Calculated properties

Zn₅Ag₇ (space group C2/m)
functional: DFT (r2SCAN)
ΔEf: -0.02 eV/atom